Computed values

tetragonal NbCo2Pd (P4/mmm); DFT-r2SCAN; density of states at the Fermi level 0.30 per eV per atom
cubic Sc2CoGa (Fm-3m); DFT-r2SCAN; density of states at the Fermi level 0.37 per eV per atom
monoclinic NiTcO2 (C2/m); r2SCAN+U; density of states at the Fermi level 0.21 per eV per atom
Y4GaBi (C2/c); DFT-r2SCAN; density of states at the Fermi level 0.67 per eV per atom
tetragonal La2Zn3GaAl4 (P-4m2); DFT-r2SCAN; density of states at the Fermi level 0.25 per eV per atom
tetragonal Mg2Rh4GaSn (P4/mmm); DFT-r2SCAN; density of states at the Fermi level 0.19 per eV per atom
hexagonal La7Pt5In6Ge3 (P-6); DFT-r2SCAN; density of states at the Fermi level 0.47 per eV per atom
monoclinic Ho3Cu4Sn4 (C2/m); DFT-r2SCAN; density of states at the Fermi level 0.20 per eV per atom